HfAgZn4 (P4/mmm, tetragonal) by DFT (PBEsol) => unit-cell volume (6 atoms) 92.22 Å³
Cu4AlGa3Te8 (P1) by DFT (PBEsol) => unit cell volume 418.7 Å³, number of atoms in the cell 16